| Formula | Symmetry | Case | Theory | Work function [eV] |
|---|---|---|---|---|
| Co2Pt | - | (001) surface slab, ca. 11 Å thick, outermost cobalt exchanged for nickel | r²SCAN | 5.0 |
| Cu2ZnSnSe2S2 | Fmm2 | (100) surface, ending in ZnSnSe2 over Cu2S2 | r²SCAN | 5.4 |
| K3Cu5Se5 (001) surface | C2221, no. 20 | - | r²SCAN+rVV10 | 2.0 |
| YbCd (100) surface | Pm-3m, no. 221 | Cd termination above Yb | r²SCAN | 3.8 |
| Sc3Ni4Si4 (114) surface | Immm, no. 71 | without spin polarization | r²SCAN+rVV10 | 4.2 |
| ZrP2 (001) surface | Pnma, no. 62 | P termination above Zr | r²SCAN | 3.9 |
| Co2Rh (001) surface | Cmcm, no. 63 | - | r²SCAN | 4.9 |
| cubic Laves phase YAl2 (100) surface | - | a half-occupied layer of Al termination above Y | r²SCAN | 3.6 |
| CaAu2In2 | - | (100) surface slab, thickness ≈ 9 Å, indices referred to the ordered cell, Sn substituted for the outermost In | HSE06 | 4.1 |
| AgCd3 (112) surface | I4/mmm, no. 139 | - | r²SCAN | 4.2 |
| La5RuSn2 | - | (010) film, about 12 Å thick (on the ordered crystal's own axes), with Lu for the outermost La | r²SCAN | 3.3 |
| La3B4 (100) surface | Immm, no. 71 | film 4.8 angstroms in thickness | PBEsol | 2.6 |